crystal, space group, system, theory, me* [m₀]
Sr2Au2AsPO8, "Amm2, No. 38", -, DFT (r2SCAN), 0.45
beta-BiNbO4, -, "+1% biaxial strain in the (010) plane, other dimensions held", DFT (r2SCAN), 1.16
cesium sodium titanium bromide (CsNa2TiBr6), "P1, No. 1", -, r²SCAN+U+rVV10, 9.30
ordered In0.5Ga0.5F3, "R-3, No. 148", -, HSE06 with spin-orbit coupling where it matters, 0.51
BaSO4, I41/amd, -, DFT (r2SCAN), 0.86
strontium aluminum selenide (SrAl2Se4), "P4/nbm, No. 125", -, mTASK, 0.40
CuSbOSe, Aem2, -, DFT (r2SCAN), 0.39
SrYAgBr6, P-31c, -, r²SCAN+rVV10, 2.90
yttrium indium plutonium telluride (Y2In3PuTe6), "C2/m, No. 12", -, r²SCAN+rVV10, 11.00
potassium palladium indium oxide (K3PdIn2O6), "C2/m, No. 12", -, DFT (r2SCAN), 16.00
beryllium vanadium fluoride (BeVF4), "Cmcm, No. 63", -, r²SCAN+U, 2.80
C15H7Cl2N4O2, "P21/c, No. 14", at 0.5 GPa, DFT (LDA), 0.96